{"compound": "C₁₅H₁₀CdO₆", "space_group": "P2/c, monoclinic", "method": "r²SCAN+rVV10", "nearest neighbours (H–O) [Å]": 0.98, "nearest neighbours (H–C) [Å]": 1.08, "nearest neighbours (C–O) [Å]": 1.23, "nearest neighbours (C–C) [Å]": 1.38, "nearest neighbours (Cd–O) [Å]": 2.22}
{"compound": "Hf₃Tl gate on amorphous alumina", "method": "r²SCAN", "remark": "a learned potential made the glass; this method failed a lab check: effective work function on HfO₂", "effective work function [eV]": 3.88}